* CoNiCuGe2 (cobalt nickel copper germanide) in Pmma: r2SCAN, at 300 K with vibrations r2SCAN volume at room temperature including vibrational effects 12.89 Å³/atom